Crystal	Space group	Functional	Result
Ta2RuCo3Ni2	Cmmm	PBEsol	cell volume V (16 atoms) 195.2 Å³; volume per atom 12.20 Å³
Li₂LaInTe₄	P2/m	r2SCAN	cell volume V (Z = 1) 238.7 Å³
sphene (calcium titanium silicate)	C2/c	revPBE	cell volume V (Z = 4) 388.2 Å³
Ga₂Al₃P₂Bi₃	R3m	PBEsol	cell volume V (hexagonal axes) 803.2 Å³; number of formula units Z 3
SnGe2Pb2	Imm2	LDA	cell volume V (Z = 4) 598.9 Å³
CuS (copper monosulfide)	Fd-3m	PBE	cell volume V 231.4 Å³; number of formula units Z 8
BiInS₂	P2₁/m	HSE06	cell volume V 211.9 Å³; number of formula units Z 2; volume per atom 26.49 Å³
TaHf2Cr4Mo	Pmmm	N12	cell volume V 118.8 Å³; number of formula units Z 1
LiAgF₂	Pmn2₁	PBE+D3(BJ)	cell volume V 104.7 Å³; number of atoms in the cell 8
ScGa	Cmcm	r2SCAN	cell volume V 159.3 Å³; number of formula units Z 4
TaAs (tantalum arsenide)	P-62m	PW91	cell volume V 121.5 Å³; number of formula units Z 3
Sc₃O₄	Pm-3m	PBEsol	cell volume V 78.96 Å³; number of atoms in the cell 7
Sr₂Mg₂CuP₃	P6₃/mmc	r2SCAN+rVV10	cell volume V 351.5 Å³; number of formula units Z 2
CaHf₃N₄	R-3m	r2SCAN	cell volume V (hexagonal axes) 293.5 Å³; number of atoms in the cell 24
CuAuCl₄	C2/c	optB86b-vdW	cell volume V (24 atoms) 580.6 Å³
Ni₂Mn₅O₁₂	P-1	PBE	cell volume V 197.0 Å³; number of formula units Z 1